DFT results

Task: estimate the the Bethe-Salpeter equation (on r2SCAN's bands) result for beta-TaON (P21/c).
Answer: binding energy of the lowest singlet exciton by the Bethe-Salpeter equation 0.185 eV, height of the lowest singlet exciton above the lowest triplet 23.9 meV, best-polarised oscillator strength of the first bright exciton 0.5 per nm³, total oscillator strength of the first bright exciton 0.17 per nm³, separation of the lowest singlet from the first that isn't dark 0.000 meV and height of the first bright exciton above the lowest singlet 36 meV